We ran r²SCAN on CuOP2Y2 (C2/m, no. 12) (at 600 kelvin) and found that its ω at 50% κph accumulation (100 nm grains) is 60 cm^-1 and its ω at 90% κph accumulation (100 nm grains) is 229 cm^-1.

When BaOSeZn (Cmcm, no. 63) (at 300 kelvin) is calculated with r²SCAN, the ω at 50% κph accumulation (100 nm grains) is 60 cm^-1 and the ω at 90% κph accumulation (100 nm grains) is 213 cm^-1.

We ran r²SCAN on Tb3Au3Sb4 (I-43d) (at 300 K) and found that its ω at 50% κph accumulation (100 nm grains) is 32 cm^-1 and its ω at 90% κph accumulation (100 nm grains) is 88 cm^-1.

When O8RbS2V (R-3, no. 148) (at 600 kelvin) is calculated with r²SCAN+U, the ω at 50% κph accumulation (100 nm grains) is 81 cm^-1 and the ω at 90% κph accumulation (100 nm grains) is 457 cm^-1.

We ran r²SCAN+rVV10 on Ba2S4Sn (P2_1/c, no. 14) (at 300 kelvin) and found that its ω at 50% κph accumulation (100 nm grains) is 30 cm^-1 and its ω at 90% κph accumulation (100 nm grains) is 120 cm^-1.

When spinel Cr4CuFeS8 (at 600 kelvin) is calculated with r²SCAN, the ω at 50% κph accumulation (100 nm grains) is 75 cm^-1 and the ω at 90% κph accumulation (100 nm grains) is 167 cm^-1.

When Al2F2O4Sn (Pnma, no. 62) (at 300 kelvin) is calculated with r²SCAN, the ω at 50% κph accumulation (100 nm grains) is 91 cm^-1 and the ω at 90% κph accumulation (100 nm grains) is 322 cm^-1.

We ran r²SCAN on CdGe2O5 (P-1, no. 2) (at 600 kelvin) and found that its ω at 50% κph accumulation (100 nm grains) is 87 cm^-1 and its ω at 90% κph accumulation (100 nm grains) is 385 cm^-1.

When PdSnF6 (P-31c) (at 600 K) is calculated with r²SCAN, the ω at 50% κph accumulation (100 nm grains) is 52 cm^-1 and the ω at 90% κph accumulation (100 nm grains) is 141 cm^-1.

When Gd2O4SiTe (Pbcm, no. 57) (at 600 kelvin) is calculated with r²SCAN, the ω at 50% κph accumulation (100 nm grains) is 63 cm^-1 and the ω at 90% κph accumulation (100 nm grains) is 293 cm^-1.

When BiCa2O6Sc (P2_1/c, no. 14) (at 300 kelvin) is calculated with r²SCAN, the ω at 50% κph accumulation (100 nm grains) is 76 cm^-1 and the ω at 90% κph accumulation (100 nm grains) is 255 cm^-1.

When NaP2S6Sc (Fdd2, no. 43) (at 300 kelvin) is calculated with r²SCAN, the ω at 50% κph accumulation (100 nm grains) is 41 cm^-1 and the ω at 90% κph accumulation (100 nm grains) is 107 cm^-1.